Calculated properties

formula  theory  remark  n-type SBH [eV]  p-type SBH [eV]
Fm-3m ScS(100) on P-3m1 CaZn2As2(0001)  r²SCAN+rVV10 with HSE06 band edges  this method failed a lab check: a barrier's change between two metals on one substrate  0.252  0.961